Calculated properties

Within DFT (r2SCAN), La6AuIn2 in P-62m, hexagonal is found to have an atomic volume of 33 Å³/atom.

Mn4InSnC2 in P-6m2 was studied in DFT (r2SCAN), where its avg. Bader vol. (Mn) equals 10.4 Å3, its avg. Bader vol. (In) equals 20.8 Å3, its avg. Bader vol. (Sn) equals 22.4 Å3 and its avg. Bader vol. (C) equals 10.4 Å3.

TlCdRhCl6 in P312, trigonal was studied in DFT (PBEsol), where its atomic volume equals 27 Å³/atom.

CoScTe in F-43m, cubic was studied in r²SCAN shifted to the HSE06 gap, where its long-wavelength refractive index equals 3.89, its ion-clamped dielectric constant equals 15.2, its refractive index n (λ = 589 nm) equals 5.00, its threshold energy for direct absorption of 1 per micrometer equals 1.71 eV, its calculated absorption onset energy minus bandgap equals 0.42 eV and its threshold energy for direct absorption of 10 per micrometer equals 1.78 eV.

V_Ba in BaSrO2 in R-3m, rhombohedral was studied in r²SCAN with HSE06 band edges, where its no. of unpaired electrons for defect charge 0 equals 0.00, its no. of unpaired electrons for defect charge -1 equals 1 and its no. of unpaired electrons for defect charge -2 equals 0.00.

Within DFT (r2SCAN), Ag5Au6Sn in Immm is found to have a R(450 nm) of 58 %, a R(550 nm) of 72 %, a R(633 nm) of 81 % and a R(650 nm) of 82 %.

TlAcI in R-3m, rhombohedral was studied in r²SCAN+rVV10, where its average vibrational frequency of the thallium atoms equals 84 cm-1, its average vibrational frequency of the actinium atoms equals 76 cm-1 and its average vibrational frequency of the iodine atoms equals 68 cm-1.

Within DFT (r2SCAN), Sr5H(PO4)3 in P63/m, hexagonal is found to have a splitting of the top two valence bands of 0.38 eV.

Within DFT (r2SCAN), SrMo6Se4S4 in P1, triclinic is found to have an atomic volume of 21 Å³/atom.

Within r²SCAN+rVV10, Rb4AgCl6 in P4/mnc, tetragonal is found to have a splitting between the top valence band and the next same-spin band of 0.13 eV.

Within r²SCAN+rVV10 and r²SCAN, P-copper tungsten sulfide is found to have a longitudinal e_max of 0.05 C/m2, a longitudinal piezoelectric d constant maximised over direction of 1.9 pC/N, a largest shear piezoelectric modulus d of 3.7 pC/N, an abs(dh) of 0.0 pC/N, an effective g33 along the optimum direction of 36.2 mV m/N and a maximum k_t² of 0.1 %.

Rb4CoO4 in P42/nmc, tetragonal was studied in r²SCAN+U, where its E_form equals -1.4 eV per atom.

Na3Y3MoO8 in C2/m, monoclinic was studied in r²SCAN+U, where its formation energy relative to the convex hull equals 69 meV atom⁻¹ and its D_calc equals 4.38 g/cc.

Within r²SCAN+rVV10, Sm3Au3Sb4 in I-43d (remark: 4f levels left out) is found to have a pressure derivative of the band gap of -1.3 meV/GPa, a calculated V(dE_g/dV) of 0.11 eV, a calculated V(∂Eg^dir/∂V) of -1.42 eV and a hydrostatic bulk modulus of 89.5 GPa.

MgLa2Y in P4mm, tetragonal was studied in GAM, where its lowest q = 0 optical phonon frequency ν_opt (minus sign if imaginary) equals 69.13 cm-1.

YCuS2 in P212121, orthorhombic was studied in DFT (r2SCAN), where its Fröhlich α (electrons) equals 1.03, its Eb (electron polaron) equals 38 meV, its polaron effective mass m*p (electron) equals 0.72 m0, its hole Fröhlich parameter αh equals 1.50, its binding energy of the hole polaron equals 55 meV and its effective mass of the hole polaron equals 1.6 m0.

Within DFT (r2SCAN), HgZnS2 in I-42d, tetragonal is found to have a vibrational contribution to the free energy at 50 K of 32 meV atom⁻¹, a vibrational contribution to the free energy at 100 K of 26 meV atom⁻¹, a vibrational contribution to the free energy at 200 K of 3 meV atom⁻¹, a vibrational contribution to the free energy at 298 K of -29 meV atom⁻¹, a vibrational contribution to the free energy at 600 K of -173 meV atom⁻¹ and a vibrational contribution to the free energy at 1000 K of -422 meV atom⁻¹.

Cu3Hg2Ga3Ge4Te16 in P-4, tetragonal was studied in DFT (r2SCAN), where its κph,a (300 K, r2SCAN BTE) equals 1.43 W/mK, its phonon thermal conductivity along b at room temperature from r²SCAN Boltzmann transport calculations equals 1.43 W/mK, its c-axis κ_lat at room temperature from first-principles Boltzmann transport (r²SCAN) equals 1.02 W/mK, its κ-weighted median phonon MFP (r2SCAN, BTE, 300 K) equals 68.2 nm, its isotopically pure average lattice thermal conductivity at room temperature (r2SCAN, BTE) equals 1.31 W/mK and its τ_4ph⁻¹/τ_tot⁻¹ for heat-carrying modes (r2SCAN-BTE, T = 300 K) equals 14.8 %.

Within r²SCAN with spin–orbit coupling, SrYCuSeS2 in Cmcm, orthorhombic is found to have a valence-band spin splitting of 0.00 meV, an α (VB spin splitting) of 0.00 eV Å, a spin splitting ΔCB of 0.00 meV and a spin-splitting coefficient α for conduction electrons of 0.00 eV Å.

Within r²SCAN+rVV10, Cu (110)/CsGeI3 (11-20) is found to have a minimum atom–atom distance between film and substrate of 2.47 Å and an interface dipole of -1.00 eV.

magnesium telluride in R3m, rhombohedral was studied in r²SCAN+rVV10 and r²SCAN (remark: signs depend on the cell's orientation), where its piezoelectric coefficient d15 equals -8.7 pC/N, its piezoelectric coefficient d22 equals 1.1 pC/N, its piezoelectric coefficient d31 equals -3.2 pC/N and its piezoelectric coefficient d33 equals 6.4 pC/N.

Within r²SCAN+U shifted to the HSE06 gap, MnTaMoO6 in P42nm, tetragonal is found to have a calculated absorption onset energy minus bandgap of 0.12 eV, a threshold energy for direct absorption of 10 per micrometer of 2.13 eV, a direct optical absorption coefficient α at λ = 589 nm of 6.9 per μm and a theoretical maximum power conversion efficiency of a 0.5 μm thick solar cell from direct absorption of 22.6 %.

Neutral V_O (site 6 of 6) in Sr2H3B5O11 in C2, monoclinic (42-atom cell, from the pure elements) was studied in DFT (PBEsol), where its formation energy E_f equals 6.3 eV.

The (100) surface plane of TiNi3Al4 in I4/mmm, tetragonal (3.9 Å film) was studied in DFT (PBEsol), where its density of states N(E) averaged over approximately EF ± 0.2 eV equals 0.942 states/eV per atom, its spin polarization P close to the Fermi level equals 15.74 % and its largest local magnetic moment (spin contribution) equals 0.504 μ_B.